Q: What does DFT (r2SCAN) give for Cu₄Y₁₁Zn₉ (#65)?
A: The 4d-projected electron count per Y site in the occupied bands is 2.5, the occupied Y 4d band centre relative to EF is -1.79 eV, the 3d-projected electron count per Cu site in the occupied bands is 9.7, the occupied Cu 3d band centre relative to EF is -3.56 eV, the 3d-projected electron count per Zn site in the occupied bands is 9.9 and the occupied Zn 3d band centre relative to EF is -7.10 eV.

Task: estimate the DFT (r2SCAN) result for F₅PdRu (#2).
Answer: 4d-projected electron count per Pd site in the occupied bands 8.5, occupied Pd 4d band centre relative to EF -2.01 eV, 4d-projected electron count per Ru site in the occupied bands 5.8, occupied Ru 4d band centre relative to EF -3.06 eV, 2p-projected electron count per F site in the occupied bands 5.6 and occupied F 2p band centre relative to EF -5.59 eV

Q: What does DFT (r2SCAN) give for AgIn (#187)?
A: The 4d-projected electron count per Ag site in the occupied bands is 9.8, the occupied Ag 4d band centre relative to EF is -5.30 eV, the 5s-projected electron count per In site in the occupied bands is 1.3, the occupied In 5s band centre relative to EF is -5.60 eV, the 5p-projected electron count per In site in the occupied bands is 2.2 and the occupied In 5p band centre relative to EF is -3.74 eV.

Q: What does r²SCAN+rVV10 give for Bi₂GeLa₇N₂ (#139)?
A: The 5d-projected electron count per La site in the occupied bands is 1.9, the occupied La 5d band centre relative to EF is -2.16 eV, the 4f-projected electron count per La site in the occupied bands is 0.2, the occupied La 4f band centre relative to EF is -2.02 eV, the 4s-projected electron count per Ge site in the occupied bands is 1.4 and the occupied Ge 4s band centre relative to EF is -8.07 eV.

Q: What does DFT (r2SCAN) give for La2Au3Al6 (P-62m)?
A: The 3p-projected electron count per Al site in the occupied bands is 2.2 and the occupied Al 3p band centre relative to EF is -3.05 eV.

Task: estimate the DFT (r2SCAN) result for La2Pt3InAl4 (P-4m2).
Answer: 5d-projected electron count per La site in the occupied bands 2.1, occupied La 5d band centre relative to EF -2.35 eV, 4f-projected electron count per La site in the occupied bands 0.2, occupied La 4f band centre relative to EF -1.87 eV, 5d-projected electron count per Pt site in the occupied bands 9.0 and occupied Pt 5d band centre relative to EF -3.60 eV

Q: What does r²SCAN+rVV10 give for C₈H₁₀N₂O₄ (#2)?
A: The 2p-projected electron count per C site in the occupied bands is 2.6, the C 2p-band center vs. VBM (occupied states) is -4.97 eV, the 1s-projected electron count per H site in the occupied bands is 0.6, the H 1s-band center vs. VBM (occupied states) is -5.91 eV, the 2p-projected electron count per O site in the occupied bands is 4.7 and the O 2p-band center vs. VBM (occupied states) is -3.06 eV.

Q: What does DFT (r2SCAN) give for Ge₂HfO₉Sr₃ (#164)?
A: The 5d-projected electron count per Hf site in the occupied bands is 1.9, the Hf 5d-band center vs. VBM (occupied states) is -3.45 eV, the 4s-projected electron count per Ge site in the occupied bands is 0.6, the Ge 4s-band center vs. VBM (occupied states) is -7.87 eV, the 4p-projected electron count per Ge site in the occupied bands is 1.0 and the Ge 4p-band center vs. VBM (occupied states) is -4.79 eV.

Q: What does r²SCAN+rVV10 give for Tl2B2Se7 (C2/c)?
A: The 6s-projected electron count per Tl site in the occupied bands is 1.9, the Tl 6s-band center vs. VBM (occupied states) is -4.61 eV, the 6p-projected electron count per Tl site in the occupied bands is 0.9, the 2p-projected electron count per B site in the occupied bands is 2.4, the 4p-projected electron count per Se site in the occupied bands is 4.1 and the Se 4p-band center vs. VBM (occupied states) is -3.14 eV.

Task: estimate the DFT (r2SCAN) result for Sc₉YZr₂ (#123).
Answer: 4d-projected electron count per Y site in the occupied bands 2.3, occupied Y 4d band centre relative to EF -1.10 eV, 3d-projected electron count per Sc site in the occupied bands 1.8, occupied Sc 3d band centre relative to EF -0.97 eV, 4d-projected electron count per Zr site in the occupied bands 3.3 and occupied Zr 4d band centre relative to EF -0.99 eV

Task: estimate the DFT (r2SCAN) result for YZr2N3 (P-3m1).
Answer: 4d-projected electron count per Y site in the occupied bands 1.6, occupied Y 4d band centre relative to EF -4.03 eV, 4d-projected electron count per Zr site in the occupied bands 2.4, occupied Zr 4d band centre relative to EF -4.21 eV, 2p-projected electron count per N site in the occupied bands 4.1 and occupied N 2p band centre relative to EF -4.74 eV

Task: estimate the DFT (r2SCAN) result for BaCaSrZn (#99).
Answer: 5p-projected electron count per Ba site in the occupied bands 6.0, occupied Ba 5p band centre relative to EF -14.55 eV, 3d-projected electron count per Zn site in the occupied bands 10 and occupied Zn 3d band centre relative to EF -7.11 eV

Task: estimate the DFT (r2SCAN) result for RuSn₂ (#140).
Answer: 4d-projected electron count per Ru site in the occupied bands 7.6, occupied Ru 4d band centre relative to EF -2.16 eV, 5s-projected electron count per Sn site in the occupied bands 1.4, occupied Sn 5s band centre relative to EF -7.35 eV, 5p-projected electron count per Sn site in the occupied bands 2.4 and occupied Sn 5p band centre relative to EF -3.58 eV

Q: What does r²SCAN+rVV10 give for C₁₂H₁₁ClN₂O₃ (#4)?
A: The 2p-projected electron count per N site in the occupied bands is 3.5, the N 2p-band center vs. VBM (occupied states) is -5.39 eV, the 3p-projected electron count per Cl site in the occupied bands is 5.1 and the Cl 3p-band center vs. VBM (occupied states) is -3.55 eV.

Q: What does DFT (r2SCAN) give for Ba₂Ga₃Pd₄Sn (#115)?
A: The 4p-projected electron count per Ga site in the occupied bands is 2.2, the occupied Ga 4p band centre relative to EF is -2.50 eV, the 5s-projected electron count per Sn site in the occupied bands is 1.5, the occupied Sn 5s band centre relative to EF is -7.27 eV, the 5p-projected electron count per Sn site in the occupied bands is 2.8 and the occupied Sn 5p band centre relative to EF is -2.72 eV.

Task: estimate the r²SCAN+U result for RaCo2(AsO4)2 (R-3).
Answer: 3d-projected electron count per Co site in the occupied bands 7.2, Co 3d-band center vs. VBM (occupied states) -2.60 eV, 4s-projected electron count per As site in the occupied bands 0.5, As 4s-band center vs. VBM (occupied states) -9.38 eV, 4p-projected electron count per As site in the occupied bands 1.2 and As 4p-band center vs. VBM (occupied states) -5.58 eV